r²SCAN gives TmAsSe (Pnma) a solar energy absorption of an opaque layer of 54 %, a visible light transmittance of a 10 nm film of 37 %, a bandwidth of hyperbolic dispersion of 0.00 eV and a mean imaginary part of the interband dielectric function from 800 to 2500 nm of 22.

r²SCAN gives Ag₄Te₃S₈ (R3̄m) a solar energy absorption of an opaque layer of 59 %, a visible light transmittance of a 10 nm film of 28 %, a bandwidth of hyperbolic dispersion of 0.00 eV and a mean imaginary part of the interband dielectric function from 800 to 2500 nm of 4.7.

r²SCAN gives Sn₂ScY₃C (Immm) a solar energy absorption of an opaque layer of 54 %, a visible light transmittance of a 10 nm film of 27 %, a bandwidth of hyperbolic dispersion of 0.00 eV and a mean imaginary part of the interband dielectric function from 800 to 2500 nm of 18.

r²SCAN gives Sn₃La₅P (P6₃/mcm) a solar energy absorption of an opaque layer of 54 %, a visible light transmittance of a 10 nm film of 28 %, a bandwidth of hyperbolic dispersion of 0.00 eV and a mean imaginary part of the interband dielectric function from 800 to 2500 nm of 22.